r²SCAN run on BaCaTi₂O₆ (No. 38) finished: net magnetic moment = 0.00 μB/formula unit
r2SCAN+rVV10 run on CoFe₇ (No. 225) (remark: another spin order may be lower) finished: net magnetic moment = 21.35 μB/formula unit
GGA-PBE run on In₄AsTe₄I (No. 25) finished: net magnetic moment = 0.00 μB/formula unit
r2SCAN+rVV10 run on 2H-AgGaO2 (P63/mmc) finished: net magnetic moment = 0.00 μB/formula unit
GGA-PBE run on LiNi₂Al₃ (No. 164) finished: net magnetic moment = 0.00 μB/formula unit
rMS-RPBEl run on RuCuZn₂ (No. 131) finished: net magnetic moment = 0.48 μB/formula unit
r²SCAN run on GaHf₄N₃ (No. 194) finished: net magnetic moment = 0.00 μB/formula unit
rev-vdW-DF2 run on Ag₂SeO₄ (silver selenate) (No. 157) finished: net magnetic moment = 0.00 μB/formula unit
vdW-DF-cx run on Nb₃Te₂ (No. 139) finished: net magnetic moment = 0.00 μB/formula unit
r²SCAN run on MoSBr (No. 216) finished: net magnetic moment = 0.00 μB/formula unit
r²SCAN run on Na3FeTi7O17 (Cm) (remark: another spin order may be lower) finished: net magnetic moment = 5.01 μB/formula unit
LDA run on Fe₂RhPd₃Ni₂ (No. 47) (remark: another spin order may be lower) finished: net magnetic moment = 8.92 μB/formula unit
r²SCAN run on CsCl-type ScPd finished: net magnetic moment = 0.00 μB/formula unit
vdW-DF-cx run on LuAgTe₂ (No. 156) finished: net magnetic moment = 0.00 μB/formula unit
r²SCAN run on NaMnTaO5 (C2/c) (remark: another spin order may be lower) finished: net magnetic moment = 3.00 μB/formula unit
r²SCAN run on BaSbTe₃ (No. 14) finished: net magnetic moment = 0.00 μB/formula unit